First-principles data

crystal	symmetry	functional	result
BaCu2Zn2	C2/c	r2SCAN	magnitude of the Cu quadrupole coupling constant 27.4 MHz; highest zero-field quadrupole resonance frequency of the Cu nuclei 14.7 MHz; zinc electric field gradient (Vzz) 7.74 ×10²¹ V/m²; asymmetry parameter of the electric field gradient at Zn 0.74; magnitude of the Zn quadrupole coupling constant 22.8 MHz; highest zero-field quadrupole resonance frequency of the Zn nuclei 6.31 MHz
Na₂Li₂TcO₄	C2/m	r2SCAN	magnitude of the Li quadrupole coupling constant 0.118 MHz; highest zero-field quadrupole resonance frequency of the Li nuclei 0.059 MHz; technetium electric field gradient (Vzz) -11.8 ×10²¹ V/m²; asymmetry parameter of the electric field gradient at Tc 0.29; magnitude of the Tc quadrupole coupling constant 36.9 MHz; highest zero-field quadrupole resonance frequency of the Tc nuclei 6.11 MHz
BaIn4Ga	Cmcm	r2SCAN	magnitude of the Ga quadrupole coupling constant 8.81 MHz; highest zero-field quadrupole resonance frequency of the Ga nuclei 4.75 MHz
Cs₂Pr₂ZrSe₆	C2/m	r²SCAN+rVV10	magnitude of the Zr quadrupole coupling constant 3.72 MHz; highest zero-field quadrupole resonance frequency of the Zr nuclei 1.00 MHz
TlScGeCl6	P312	r²SCAN+rVV10	magnitude of the Cl quadrupole coupling constant 12.7 MHz; highest zero-field quadrupole resonance frequency of the Cl nuclei 6.50 MHz
TiVGa₂	P4/mmm	r2SCAN	magnitude of the V quadrupole coupling constant 0.598 MHz; highest zero-field quadrupole resonance frequency of the V nuclei 0.128 MHz; gallium electric field gradient (Vzz) -7.83 ×10²¹ V/m²; asymmetry parameter of the electric field gradient at Ga 0.00; magnitude of the Ga quadrupole coupling constant 32.4 MHz; highest zero-field quadrupole resonance frequency of the Ga nuclei 16.2 MHz
Sc₃Hf₂TaN₆	C2/m	r2SCAN	magnitude of the Ta quadrupole coupling constant 116 MHz; highest zero-field quadrupole resonance frequency of the Ta nuclei 22.8 MHz
KNaCaMg5Si8O22F2	C2	r2SCAN	magnitude of the Na quadrupole coupling constant 2.54 MHz; highest zero-field quadrupole resonance frequency of the Na nuclei 1.44 MHz; calcium electric field gradient (Vzz) 4.01 ×10²¹ V/m²; asymmetry parameter of the electric field gradient at Ca 0.88; magnitude of the Ca quadrupole coupling constant 3.96 MHz; highest zero-field quadrupole resonance frequency of the Ca nuclei 0.778 MHz
CrN₂Se₂	C2/m	r²SCAN+rVV10	magnitude of the N quadrupole coupling constant 5.68 MHz; highest zero-field quadrupole resonance frequency of the N nuclei 4.27 MHz; selenium electric field gradient (Vzz) -17.8 ×10²¹ V/m²; asymmetry parameter of the electric field gradient at Se 0.20
LiZnIn2Br5	Cmc21	r²SCAN+rVV10	magnitude of the Zn quadrupole coupling constant 7.42 MHz; highest zero-field quadrupole resonance frequency of the Zn nuclei 2.18 MHz
RbK3Zn4Br12	R32	r²SCAN+rVV10	magnitude of the K quadrupole coupling constant 0.482 MHz; highest zero-field quadrupole resonance frequency of the K nuclei 0.265 MHz
InUCl₆	R-3	r²SCAN+U	magnitude of the Cl quadrupole coupling constant 11.9 MHz; highest zero-field quadrupole resonance frequency of the Cl nuclei 6.09 MHz